DFT results

formula  symmetry  case  method  remark  result
MgHfPt4Zn2  P4/mmm  -  PBEsol  -  softest optical mode frequency at q = 0 (negative if unstable) -38.70 cm^-1
PdCu  P4/mmm  in the unit cell of AuCu  r2SCAN  -  softest optical mode frequency at q = 0 (negative if unstable) 137.1 cm^-1
Cs2Sn2BrCl5  Cm  -  r2SCAN  -  softest optical mode frequency at q = 0 (negative if unstable) -69.85 cm^-1; mean high-frequency relative permittivity 3.428; long-wavelength refractive index n_∞ averaged over polarisation directions 1.851
YOH  R-3m  -  PBEsol  -  softest optical mode frequency at q = 0 (negative if unstable) 130.9 cm^-1; mean high-frequency relative permittivity 4.839; long-wavelength refractive index n_∞ averaged over polarisation directions 2.200; signed birefringence (n_ε − n_ω) -0.071
ordered Sn0.125Si0.875  P-4m2  (001) in-plane biaxial strain of +2.4%  PBEsol  -  softest optical mode frequency at q = 0 (negative if unstable) 74.69 cm^-1; average lattice thermal conductivity at 300 K 36.20 W/m·K; κ_lat ⊥ c at 300 K 44.15 W/m·K; c-axis lattice thermal conductivity at 300 K 20.30 W/m·K; lattice thermal conductivity (κ_xx + κ_yy + κ_zz)/3 at 300 K with one isotope per element 38.86 W/m·K
ScGaZnO4  R3m  -  r2SCAN  -  softest optical mode frequency at q = 0 (negative if unstable) 105.3 cm^-1; mean high-frequency relative permittivity 4.041; long-wavelength refractive index n_∞ averaged over polarisation directions 2.010; signed birefringence (n_ε − n_ω) -0.030
CdPtH6  R-3  on the lattice of PdPtH6  HSE06  -  softest optical mode frequency at q = 0 (negative if unstable) -27.51 cm^-1
Sn4STe3  R-3m  +2% uniaxial strain along [11-20], other dimensions held  PET-OMAD-S (machine-learned potential)  -  softest optical mode frequency at q = 0 (negative if unstable) -37.42 cm^-1
In3AlP2Sb2  Pmm2  -  PET-MAD-S 1.6 (machine-learned potential)  -  softest optical mode frequency at q = 0 (negative if unstable) 37.10 cm^-1
CuAl  Pm-3m  (001) in-plane biaxial strain of +0.8%  BEEF-vdW  doubtful: the k-mesh, or the interpolation on it, may be too coarse  softest optical mode frequency at q = 0 (negative if unstable) 246.7 cm^-1
InTaO4  F-43m  -  HSE06  -  softest optical mode frequency at q = 0 (negative if unstable) 36.07 cm^-1
Hf2Zr3VN6  P-62m  -  PBEsol  -  softest optical mode frequency at q = 0 (negative if unstable) 158.7 cm^-1
rutile SnO2  -  (100) in-plane biaxial strain of -2.4%  rigid-ion Morse (force field)  -  softest optical mode frequency at q = 0 (negative if unstable) 168.7 cm^-1
CuO  P4_2/mmc  (100) in-plane biaxial strain of +4.5%  PBEsol  -  softest optical mode frequency at q = 0 (negative if unstable) 167.6 cm^-1
Ta2NbIr  Fm-3m  -  LDA  -  softest optical mode frequency at q = 0 (negative if unstable) 153.1 cm^-1
La2Rh2AlSi  P4mm  on the lattice of La2Co2AlSi  PBEsol  -  softest optical mode frequency at q = 0 (negative if unstable) 94.99 cm^-1